Computed values

compound  space group  method  unit cell volume (Z = 2) [Å³]
monoclinic Zr2MnSe4  No. 12  r2SCAN  312.2